Calculated properties

With r²SCAN, we obtain for Ca2GaInO5 (Ima2) a volume of the conventional unit cell of 480.2 Å³ and a number of atoms in the cell of 36.